Simulation summary

1. Al3PtBa (I4mm, no. 107): MACE-MPA-0 (machine-learned potential) formation energy -0.61 eV per atom
2. In4GeSb2Te (I-42m, no. 121): r2SCAN+rVV10 formation energy -0.20 eV per atom
3. GdI3·9H2O (Pmmn): r2SCAN+rVV10 formation energy -1.19 eV per atom
4. AgCuCaSr3Sb2 (Pmm2, no. 25), superlattice with 1/1 periodicity: PBEsol formation energy -0.61 eV per atom
5. NaAgC5O5·2H2O (Pbcm, no. 57): r2SCAN+rVV10 formation energy -0.89 eV per atom
6. BiNdNa3 (P4/nmm, no. 129): r2SCAN formation energy -0.44 eV per atom
7. HfPbCa2O6 (P21/c, no. 14): r2SCAN formation energy -2.79 eV per atom
8. Mg6CdHf(BO3)6 (R-3): r2SCAN formation energy -2.74 eV per atom
9. Ti4N3 (I4/mmm, no. 139): OFR2 (remark: doubtful: it includes the strain energy of another functional's geometry) formation energy -1.77 eV per atom
10. NaGeAs (R3m, no. 160): RPA@r2SCAN formation energy -0.35 eV per atom
11. MgZn2-type Tc2Zr: r2SCAN formation energy -0.35 eV per atom
12. Ru2MnZr3 (P4/mmm, no. 123): r2SCAN formation energy -0.47 eV per atom
13. HgPd7 (Fm-3m, no. 225): PET-MAD-S 1.6 (machine-learned potential) formation energy -0.06 eV per atom
14. NiCo3 (P-6m2, no. 187): r2SCAN formation energy 0.01 eV per atom
15. SnNi2 (P63/mmc, no. 194): r2SCAN formation energy -0.10 eV per atom
16. Nb9Ta2 (C2/m, no. 12): r2SCAN formation energy 0.00 eV per atom
17. InMg2NaF8 (Cmmm, no. 65): r2SCAN formation energy -3.34 eV per atom
18. BiPd2Ba (Pmmn, no. 59): r2SCAN formation energy -0.67 eV per atom
19. SnPdCa (Pnma, no. 62): r2SCAN formation energy -0.84 eV per atom
20. NiTaSi (Pnma, no. 62): WC (remark: doubtful: it includes the strain energy of another functional's geometry) formation energy -0.73 eV per atom
21. Ba3ZnB5O10(PO4) (Pmn21): r2SCAN formation energy -2.83 eV per atom
22. Co2CaAsN (Cmcm, no. 63): r2SCAN formation energy -0.58 eV per atom
23. In3PdSc4 (P4/mmm, no. 123): LAK formation energy -0.56 eV per atom
24. AgPdN2 (R-3m, no. 166): PBEsol formation energy 0.92 eV per atom
25. AlCr3Ta2 (R-3m, no. 166): r2SCAN formation energy -0.07 eV per atom
26. C12H12Br2Cl2CuN2 (P-1, no. 2): r2SCAN+rVV10 formation energy -0.12 eV per atom
27. Hf16Li32AsN31 (P3m1, no. 156): r2SCAN formation energy -1.32 eV per atom
28. Os2NiSr3O9 (P-3m1, no. 164): r2SCAN+U formation energy -2.17 eV per atom
29. Sr3Cr2O8 (C2): PBEsol formation energy -2.56 eV per atom
30. VFe3S4 (Cc, no. 9): r2SCAN+rVV10 formation energy -0.70 eV per atom
31. nitryl fluoride (Cmc21, no. 36): r2SCAN+rVV10 formation energy -0.53 eV per atom
32. B1 magnesium selenide: r2SCAN formation energy -1.46 eV per atom; vs measured: formation enthalpy = -272 kJ/mol (NaCl type (B1), 298 K)